Simulation summary

HSE06 gives Pd4Sc2CaGe4 in Immm a calculated band-gap energy of 0.00 eV.